r2SCAN predicts that Ga1 Sr3 Zn2 [P4/mmm] has an unscreened Drude ħω_p of 4.58 eV, a smallest principal value of unscreened ħω_p of 4.07 eV, a lowest-energy plasmon of 10.39 eV, a plasmonic quality factor −ε_1/ε_2 at 633 nm of 0.70, a percentage of solar radiation absorbed by an opaque slab of 32 % and a visible transmittance T_vis at a film thickness of 10 nm of 38 %. r2SCAN gives In1 Pd2 Pt6 [C2/m] an unscreened Drude ħω_p of 6.11 eV, a smallest principal value of unscreened ħω_p of 5.39 eV, a plasmonic quality factor −ε_1/ε_2 at 633 nm of 0.79, a percentage of solar radiation absorbed by an opaque slab of 25 %, a visible transmittance T_vis at a film thickness of 10 nm of 22 % and a hyperbolic bandwidth of 0.00 eV. r2SCAN predicts that Ga1 Rh4 Sn3 Sr2 [P-4m2] has an unscreened Drude ħω_p of 3.95 eV, a smallest principal value of unscreened ħω_p of 3.08 eV, a lowest-energy plasmon of 12.36 eV, a plasmonic quality factor −ε_1/ε_2 at 633 nm of 0.43, a percentage of solar radiation absorbed by an opaque slab of 37 % and a visible transmittance T_vis at a film thickness of 10 nm of 33 %. r2SCAN predicts that NaHg6Tl [P4/mmm] has an unscreened Drude ħω_p of 4.96 eV, a smallest principal value of unscreened ħω_p of 4.84 eV, a lowest-energy plasmon of 7.50 eV, a percentage of solar radiation absorbed by an opaque slab of 35 %, a visible transmittance T_vis at a film thickness of 10 nm of 25 % and a hyperbolic bandwidth of 0.00 eV. r2SCAN gives Ca1 N6 Zr5 [C2/m] an unscreened Drude ħω_p of 5.79 eV, a smallest principal value of unscreened ħω_p of 5.07 eV, a lowest-energy plasmon of 2.64 eV, a width of the transparent region above the plasmon frequency of 0.15 eV, a plasmonic quality factor −ε_1/ε_2 at 633 nm of 4.4 and a percentage of solar radiation absorbed by an opaque slab of 25 %. r2SCAN+rVV10 gives Ba2 Bi5 Ni1 [I4mm] an unscreened Drude ħω_p of 3.71 eV, a smallest principal value of unscreened ħω_p of 2.90 eV, a lowest-energy plasmon of 10.09 eV, a plasmonic quality factor −ε_1/ε_2 at 633 nm of 0.57, a percentage of solar radiation absorbed by an opaque slab of 39 % and a visible transmittance T_vis at a film thickness of 10 nm of 35 %. r2SCAN gives CaRhGe2 [Immm] an unscreened Drude ħω_p of 3.25 eV, a smallest principal value of unscreened ħω_p of 2.11 eV, a lowest-energy plasmon of 15.71 eV, a plasmonic quality factor −ε_1/ε_2 at 633 nm of 0.23, a percentage of solar radiation absorbed by an opaque slab of 43 % and a visible transmittance T_vis at a film thickness of 10 nm of 34 %. r2SCAN predicts that Sc2Mg3Ag4 [P-3m1] has an unscreened Drude ħω_p of 4.33 eV, a smallest principal value of unscreened ħω_p of 4.16 eV, a lowest-energy plasmon of 10.90 eV, a plasmonic quality factor −ε_1/ε_2 at 633 nm of 0.73, a percentage of solar radiation absorbed by an opaque slab of 35 % and a visible transmittance T_vis at a film thickness of 10 nm of 42 %.